1. ordered Li4Si0.5Ge0.5O4 (No. 38): rigid-ion Morse (force field) unit cell volume 342.7 Å³, number of atoms in the cell 36
2. NbCrC2 (No. 123): GGA-PBEsol unit cell volume (4 atoms) 39.77 Å³